Computed values

Task: estimate the RPBE+D3 result for tin oxide (SnO2) (No. 20).
Answer: unit-cell volume (Z = 8) 535.4 Å³

Q: What does PBE+U give for lithium chromium nickel oxide (Li5Cr2Ni5O12) (No. 5)?
A: The cell volume is 428.2 Å³ and the number of formula units Z is 2.